r2SCAN meta-GGA gives Ni4P4Ta5 (#87) a compliances at 0 K (S11 + S12) of 2.55 1/TPa, a compliances at 0 K (S13) of -1.10 1/TPa and a compliances at 0 K (S33) of 3.53 1/TPa.
r2SCAN meta-GGA predicts that Ba5Ta4O15 (P-3m1) has a compliances at 0 K (S11 + S12) of 3.63 1/TPa, a compliances at 0 K (S13) of -1.36 1/TPa and a compliances at 0 K (S33) of 6.28 1/TPa.
r2SCAN meta-GGA predicts that Ta2GaC MAX phase (P63/mmc) has a compliances at 0 K (S11 + S12) of 3.32 1/TPa, a compliances at 0 K (S13) of -1.62 1/TPa and a compliances at 0 K (S33) of 4.72 1/TPa.
r2SCAN meta-GGA predicts that chalcopyrite As2SiZn (#122) has a compliances at 0 K (S11 + S12) of 8.26 1/TPa, a compliances at 0 K (S13) of -3.84 1/TPa and a compliances at 0 K (S33) of 12.0 1/TPa.